Simulation summary

Compound	Symmetry	Functional	Result
Ni$_5$FeO$_4$(BO$_3$)$_2$	Pmc2$_1$, orthorhombic	r2SCAN+U	separation of the two highest valence bands in the VBM spin channel 0.02 eV
MnInO$_3$	P$\bar{1}$, triclinic	r2SCAN+U	separation of the two highest valence bands in the VBM spin channel 0.95 eV
ordered Cs$_{0.5}$Rb$_{0.5}$CoCl$_4$	P$\bar{1}$, triclinic	r2SCAN+U+rVV10	separation of the two highest valence bands in the VBM spin channel 0.00 eV
VCrAl	C2/m, monoclinic	DFT-r2SCAN	separation of the two highest valence bands in the VBM spin channel 0.00 eV
Sr3NiRu2O9	P-3m1	r2SCAN+U	separation of the two highest valence bands in the VBM spin channel 0.00 eV
SrMg2MnH8	P-3m1	DFT-r2SCAN	separation of the two highest valence bands in the VBM spin channel 0.22 eV
Rb$_3$NaMnCl$_6$	R$\bar{3}$m, rhombohedral	r2SCAN+U+rVV10	separation of the two highest valence bands in the VBM spin channel 0.04 eV
Li$_4$MoBr$_6$F	F$\bar{4}$3m, cubic	r2SCAN+U+rVV10	separation of the two highest valence bands in the VBM spin channel 0.12 eV
Bi$_2$PdF$_8$	C2/m, monoclinic	r2SCAN+rVV10	separation of the two highest valence bands in the VBM spin channel 0.07 eV
CsSrFeF$_6$	Imma, orthorhombic	r2SCAN+U	separation of the two highest valence bands in the VBM spin channel 0.72 eV
In$_2$NpSbO$_8$	Cmmm, orthorhombic	DFT-r2SCAN	separation of the two highest valence bands in the VBM spin channel 0.47 eV
cryolite-type Na$_3$CuF$_6$	-	DFT-r2SCAN	separation of the two highest valence bands in the VBM spin channel 0.00 eV; depth of the opposite-spin valence-band top below the VBM 0.50 eV
Bi$_4$MnSe$_7$	Cm, monoclinic	r2SCAN+rVV10	separation of the two highest valence bands in the VBM spin channel 0.13 eV
Cs$_3$AgMn$_2$Br$_8$	P$\bar{3}$m1, trigonal	r2SCAN+U+rVV10	separation of the two highest valence bands in the VBM spin channel 0.18 eV
CoPO4	Cmcm	r2SCAN+U	separation of the two highest valence bands in the VBM spin channel 0.19 eV
GdHfF7	P21	DFT-r2SCAN	separation of the two highest valence bands in the VBM spin channel 0.03 eV
Mg$_{30}$CoFeO$_{32}$	P4/mmm, tetragonal	r2SCAN+U	separation of the two highest valence bands in the VBM spin channel 1.37 eV; depth of the opposite-spin valence-band top below the VBM 0.97 eV
VP$_4$	C2/c, monoclinic	DFT-r2SCAN	separation of the two highest valence bands in the VBM spin channel 0.01 eV
CsLaCo$_2$Br$_8$	R$\bar{3}$, rhombohedral	r2SCAN+U+rVV10	separation of the two highest valence bands in the VBM spin channel 0.01 eV
MgMnS2	R3m	DFT-r2SCAN	separation of the two highest valence bands in the VBM spin channel 0.13 eV
La$_4$NiAl$_3$O$_{12}$	I4/mmm, tetragonal	r2SCAN+U	separation of the two highest valence bands in the VBM spin channel 0.68 eV
Rb$_2$NpI$_2$Cl$_4$	C2/m, monoclinic	r2SCAN+rVV10	separation of the two highest valence bands in the VBM spin channel 0.12 eV
FeInTeO$_6$	P4$_2$nm, tetragonal	r2SCAN+U	separation of the two highest valence bands in the VBM spin channel 0.21 eV
SrRuO$_3$	P2$_1$/m, monoclinic	DFT-r2SCAN	separation of the two highest valence bands in the VBM spin channel 0.15 eV